DFT results

PBEsol, at 300 K with vibrations gives B20 CoSi in P213, cubic a volume at 300 K with vibrations by PBEsol of 10.66 Å³ per atom.